Calculated properties

Within r2SCAN meta-GGA, tetragonal La2CoIr3Ge4 (P-4m2) is found to have a La 5d partial density of states at the Fermi level per eV per La atom of 0.62, a La 4f partial density of states at the Fermi level per eV per La atom of 0.085, a Co 3d partial density of states at the Fermi level per eV per Co atom of 0.72, an Ir 5d partial density of states at the Fermi level per eV per Ir atom of 0.47, a Ge 4s partial density of states at the Fermi level per eV per Ge atom of 0.039 and a Ge 4p partial density of states at the Fermi level per eV per Ge atom of 0.36. Within r2SCAN meta-GGA, orthorhombic Ti2Zn2In (Cmmm) is found to have a Ti 3d partial density of states at the Fermi level per eV per Ti atom of 0.83, a Zn 3d partial density of states at the Fermi level per eV per Zn atom of 0.012, an In 5s partial density of states at the Fermi level per eV per In atom of 0.007 and an In 5p partial density of states at the Fermi level per eV per In atom of 0.10. Within r2SCAN meta-GGA, rhombohedral Sc4Pd2Cu (R-3m) is found to have a Sc 3d partial density of states at the Fermi level per eV per Sc atom of 0.80, a Pd 4d partial density of states at the Fermi level per eV per Pd atom of 0.12 and a Cu 3d partial density of states at the Fermi level per eV per Cu atom of 0.16. La2Ni2Ge2C (C2/m) was studied in r2SCAN meta-GGA, where its La 5d partial density of states at the Fermi level per eV per La atom equals 0.59, its La 4f partial density of states at the Fermi level per eV per La atom equals 0.11, its Ni 3d partial density of states at the Fermi level per eV per Ni atom equals 0.67, its Ge 4s partial density of states at the Fermi level per eV per Ge atom equals 0.030, its Ge 4p partial density of states at the Fermi level per eV per Ge atom equals 0.36 and its C 2p partial density of states at the Fermi level per eV per C atom equals 0.58. monoclinic Sc3Zr2TaN6 (C2/m) was studied in r2SCAN meta-GGA, where its Sc 3d partial density of states at the Fermi level per eV per Sc atom equals 0.26, its Zr 4d partial density of states at the Fermi level per eV per Zr atom equals 0.46, its Ta 5d partial density of states at the Fermi level per eV per Ta atom equals 0.86 and its N 2p partial density of states at the Fermi level per eV per N atom equals 0.10. Within r2SCAN meta-GGA, orthorhombic SrPd5Au7 (Imm2) is found to have a Sr 4d partial density of states at the Fermi level per eV per Sr atom of 0.17, a Pd 4d partial density of states at the Fermi level per eV per Pd atom of 0.57 and an Au 5d partial density of states at the Fermi level per eV per Au atom of 0.11. Within r2SCAN meta-GGA, tetragonal CrPd14In (P4/mmm) is found to have a Cr 3d partial density of states at the Fermi level per eV per Cr atom of 1.90, a Pd 4d partial density of states at the Fermi level per eV per Pd atom of 1.23, an In 5s partial density of states at the Fermi level per eV per In atom of 0.071 and an In 5p partial density of states at the Fermi level per eV per In atom of 0.17. orthorhombic PuMoB4 (Pbam) was studied in r2SCAN meta-GGA, where its Pu 6d partial density of states at the Fermi level per eV per Pu atom equals 0.11, its Pu 5f partial density of states at the Fermi level per eV per Pu atom equals 1.93, its Mo 4d partial density of states at the Fermi level per eV per Mo atom equals 0.29 and its B 2p partial density of states at the Fermi level per eV per B atom equals 0.049. Within r2SCAN meta-GGA, tetragonal MgHfCo2 (P4/mmm) is found to have a Hf 5d partial density of states at the Fermi level per eV per Hf atom of 0.23 and a Co 3d partial density of states at the Fermi level per eV per Co atom of 0.21. monoclinic La4GaTe3 (P2/c) was studied in r2SCAN+rVV10, where its La 5d partial density of states at the Fermi level per eV per La atom equals 0.52, its La 4f partial density of states at the Fermi level per eV per La atom equals 0.081, its Ga 4s partial density of states at the Fermi level per eV per Ga atom equals 0.002, its Ga 4p partial density of states at the Fermi level per eV per Ga atom equals 0.32, its Te 5s partial density of states at the Fermi level per eV per Te atom equals 0.002 and its Te 5p partial density of states at the Fermi level per eV per Te atom equals 0.057. Within r2SCAN meta-GGA, La2Sc2Si2O (I4/mmm) is found to have a La 5d partial density of states at the Fermi level per eV per La atom of 0.45, a La 4f partial density of states at the Fermi level per eV per La atom of 0.075, a Sc 3d partial density of states at the Fermi level per eV per Sc atom of 0.65, a Si 3p partial density of states at the Fermi level per eV per Si atom of 0.15 and an O 2p partial density of states at the Fermi level per eV per O atom of 0.028. trigonal Ac3Ni2MnO9 (P-3m1) was studied in r2SCAN+U, where its Ni 3d partial density of states at the Fermi level per eV per Ni atom equals 0.11, its Mn 3d partial density of states at the Fermi level per eV per Mn atom equals 0.075, its Ac 6d partial density of states at the Fermi level per eV per Ac atom equals 0.001, its Ac 5f partial density of states at the Fermi level per eV per Ac atom equals 0.001 and its O 2p partial density of states at the Fermi level per eV per O atom equals 0.077.